Computed values

Calculations on ZrRuPdGa (I-4m2) with r2SCAN yield an average Bader volume of Zr of 12.5 Å3, an average Bader volume of Ru of 19.0 Å3, an average Bader volume of Pd of 18.0 Å3 and an average Bader volume of Ga of 13.8 Å3.
Calculations on ScMgAgGa (F-43m) with r2SCAN yield an average Bader volume of Sc of 12.0 Å3, an average Bader volume of Mg of 6.2 Å3, an average Bader volume of Ag of 27.7 Å3 and an average Bader volume of Ga of 28.0 Å3.
Calculations on K3NiF6 (I4/m) with r2SCAN+U yield an average Bader volume of K of 19.3 Å3, an average Bader volume of Ni of 7.0 Å3 and an average Bader volume of F of 15.2 Å3.
With r2SCAN+U, we obtain for Sr3YbMn2O8 (Amm2) an average Bader volume of Sr of 15.6 Å3, an average Bader volume of Yb of 13.8 Å3, an average Bader volume of Mn of 6.7 Å3 and an average Bader volume of O of 12.9 Å3.
Calculations on Ba3Cu3Si2 (R-3m) with r2SCAN yield an average Bader volume of Ba of 27.7 Å3, an average Bader volume of Cu of 19.4 Å3 and an average Bader volume of Si of 28.4 Å3.
With r2SCAN, we obtain for Ba3Sn4Bi (I4/mcm) an average Bader volume of Ba of 29.7 Å3, an average Bader volume of Sn of 38.1 Å3 and an average Bader volume of Bi of 49.0 Å3.
With r2SCAN, we obtain for Ca3Ga2N4 (C2/c) an average Bader volume of Ca of 12.1 Å3, an average Bader volume of Ga of 9.9 Å3 and an average Bader volume of N of 16.6 Å3.
With r2SCAN, we obtain for Rb2MnSc2S6 (C2/m) an average Bader volume of Rb of 27.4 Å3, an average Bader volume of Mn of 9.4 Å3, an average Bader volume of Sc of 10.1 Å3 and an average Bader volume of S of 29.6 Å3.
With r2SCAN+U+rVV10, we obtain for TlFe2PdBr8 (Cm) an average Bader volume of Tl of 34.1 Å3, an average Bader volume of Fe of 13.6 Å3, an average Bader volume of Pd of 16.4 Å3 and an average Bader volume of Br of 34.9 Å3.
With r2SCAN+U+rVV10, we obtain for CsKFeCl4 (P2_1) an average Bader volume of Cs of 38.2 Å3, an average Bader volume of K of 21.1 Å3, an average Bader volume of Fe of 12.9 Å3 and an average Bader volume of Cl of 34.0 Å3.
With r2SCAN+rVV10, we obtain for amminetrihydridoboron (NH3BH3) (Pmn2_1) an average Bader volume of N of 14.3 Å3, an average Bader volume of H of 7.2 Å3 and an average Bader volume of B of 3.1 Å3.
Calculations on Cu (Im-3m) with r2SCAN yield an average Bader volume of Cu of 11.5 Å3.
Calculations on NbRuAs (Pnma) with r2SCAN yield an average Bader volume of Nb of 14.1 Å3, an average Bader volume of Ru of 16.0 Å3 and an average Bader volume of As of 15.8 Å3.
Calculations on C18H8F16I2N4 (P-1) with r2SCAN+rVV10 yield an average Bader volume of C of 7.6 Å3, an average Bader volume of H of 6.4 Å3, an average Bader volume of N of 14.2 Å3, an average Bader volume of I of 44.0 Å3 and an average Bader volume of F of 14.1 Å3.
With r2SCAN, we obtain for Li2TaO3 (Immm) an average Bader volume of Li of 2.8 Å3, an average Bader volume of Ta of 10.1 Å3 and an average Bader volume of O of 13.0 Å3.
Calculations on Mn2Rh4GaAl (P4/mmm) with r2SCAN yield an average Bader volume of Mn of 9.9 Å3, an average Bader volume of Rh of 18.0 Å3, an average Bader volume of Ga of 11.4 Å3 and an average Bader volume of Al of 5.7 Å3.
Calculations on MgNi2-type ScFe2 with r2SCAN yield an average Bader volume of Sc of 11.1 Å3 and an average Bader volume of Fe of 16.3 Å3.
With r2SCAN+rVV10, we obtain for Cs6VP4 (P6_3mc) an average Bader volume of Cs of 39.6 Å3, an average Bader volume of V of 11.3 Å3 and an average Bader volume of P of 39.7 Å3.
With r2SCAN+U, we obtain for V4OF11 (P1) an average Bader volume of V of 7.5 Å3, an average Bader volume of O of 14.8 Å3 and an average Bader volume of F of 14.0 Å3.
With r2SCAN+rVV10, we obtain for C15H16N2O4 (P-1) an average Bader volume of C of 9.2 Å3, an average Bader volume of H of 5.1 Å3, an average Bader volume of O of 16.8 Å3 and an average Bader volume of N of 15.3 Å3.
Calculations on ScZr2ZnO (P4/mmm) with r2SCAN yield an average Bader volume of Sc of 12.1 Å3, an average Bader volume of Zr of 18.3 Å3, an average Bader volume of Zn of 25.4 Å3 and an average Bader volume of O of 10.4 Å3.
Calculations on Ti4GaAsN2 (P-6m2) with r2SCAN yield an average Bader volume of Ti of 9.4 Å3, an average Bader volume of Ga of 22.0 Å3, an average Bader volume of As of 20.0 Å3 and an average Bader volume of N of 11.8 Å3.
With r2SCAN, we obtain for Hf2Cu3 (I4/mmm) an average Bader volume of Hf of 14.8 Å3 and an average Bader volume of Cu of 16.1 Å3.
With r2SCAN+U+rVV10, we obtain for KMo2Br11 (P-1) an average Bader volume of K of 22.0 Å3, an average Bader volume of Mo of 13.3 Å3 and an average Bader volume of Br of 33.1 Å3.
Calculations on MgZr2Au6 (C2/m) with r2SCAN yield an average Bader volume of Mg of 5.7 Å3, an average Bader volume of Zr of 13.2 Å3 and an average Bader volume of Au of 22.4 Å3.
Calculations on Y5Nb2O12 (C2/m) with r2SCAN yield an average Bader volume of Y of 12.6 Å3, an average Bader volume of Nb of 9.3 Å3 and an average Bader volume of O of 14.5 Å3.
Calculations on SrZn2In5 (Immm) with r2SCAN yield an average Bader volume of Sr of 22.5 Å3, an average Bader volume of Zn of 20.7 Å3 and an average Bader volume of In of 27.2 Å3.
Calculations on ScNi2Si2 (I4/mmm) with r2SCAN yield an average Bader volume of Sc of 10.9 Å3, an average Bader volume of Ni of 13.7 Å3 and an average Bader volume of Si of 15.2 Å3.
Calculations on SrMg8Al4 (I4/mmm) with r2SCAN yield an average Bader volume of Sr of 21.6 Å3, an average Bader volume of Mg of 10.5 Å3 and an average Bader volume of Al of 42.8 Å3.
With r2SCAN+rVV10, we obtain for Ba5Sb2O2 (C2/m) an average Bader volume of Ba of 29.6 Å3, an average Bader volume of Sb of 59.1 Å3 and an average Bader volume of O of 17.7 Å3.
Calculations on Mg2Au6Al (P42/mnm) with r2SCAN yield an average Bader volume of Mg of 5.4 Å3, an average Bader volume of Au of 22.6 Å3 and an average Bader volume of Al of 6.3 Å3.
Calculations on BaDy2CoO5 (Pnma) with r2SCAN+U yield an average Bader volume of Ba of 22.7 Å3, an average Bader volume of Dy of 13.0 Å3, an average Bader volume of Co of 9.7 Å3 and an average Bader volume of O of 13.1 Å3.